Formula & Symmetry & Functional & Result \\
\hline
orthorhombic Ca₃CdO₄ & #47 & DFT-r2SCAN & conventional cell volume 108.4 Å³; number of atoms in the cell 8; volume per atom 13.55 Å³ \\
LiNO2 & Imm2 & DFT-PBEsol & conventional cell volume (8 atoms) 80.55 Å³ \\
monoclinic Na₂H₂PCl & #6 & DFT-PBE & conventional cell volume (Z = 1) 112.2 Å³ \\
cubic Zn₂SiS₄ & #227 & DFT-r2SCAN & conventional cell volume 998.0 Å³; number of atoms in the cell 56; volume per atom 17.82 Å³ \\
tetragonal Ti₂Co₂SnTe & #122 & DFT-r2SCAN & conventional cell volume (Z = 4) 402.5 Å³ \\
rhombohedral In₇P₅Te₃ & #160 & r2SCAN+rVV10 & conventional cell volume (hexagonal axes, Z = 3) 1285 Å³ \\
Mo6GaGe & Pm-3 & TM & conventional cell volume (Z = 1) 120.1 Å³ \\
orthorhombic NiCu₂ & #71 & DFT-PBEsol & conventional cell volume (Z = 2) 65.59 Å³ \\